Calculated properties

C14H14CdN4S2 in #14
functional: r2SCAN+rVV10
electron mass in a direction 6° away from the perpendicular to the b–c plane: 1.7 mₑ
electron mass 6° off the c-axis: 9.8 mₑ
m_e* along b: 13 mₑ

Cm5O4(SeO3)2Cl3 in #12
functional: r2SCAN
theoretical E_g^SOC: 2.69 eV

ordered Sn0.5Ge2.5Pb in #25, -2.25% axial strain along [001] at fixed cross-section
functional: HSE06
density of electronic states g(E) within roughly 0.2 eV on either side of the Fermi level: 0.075 states/eV per atom

Ag13Al5 in #6
functional: r2SCAN
maximum ρλ over the transport axes: 16.5 ×10⁻¹⁶ Ω m²

MgRuGa in #38
functional: r2SCAN
λ at the reflectance dip: 400 nm
reflectance at the dip minimum: 34 %

C4H5F2NO2 in #14
functional: r2SCAN+rVV10
closest H–N contact distance: 1.02 Å
closest C–H contact distance: 1.09 Å
closest C–O contact distance: 1.23 Å
closest C–F contact distance: 1.37 Å

YRhAuCu in #47
functional: HSE06
theoretical bandgap energy: 0.00 eV

D022 VPd3 in #139
functional: r2SCAN
magnetic moment per atom: 0.00 Bohr magnetons per atom